r2SCAN gives Na₂BaSi₂O₆ in P2₁, No. 4 a unit cell volume (Z = 2) of 309.3 Å³ and a volume per atom of 14.06 Å³. r²SCAN+U gives Ac3NpO7 in Cmcm a unit cell volume (44 atoms) of 772.2 Å³.